Computed values

HSE06, intrinsic part, bands filled at 300 K predicts that Ba$_{2}$As (barium arsenide) [I4/mmm] (remark: without its moments, two meshes differ by 11) has a SHC for spin along the spin-current direction (HSE06) of 7 ħ/e S/cm.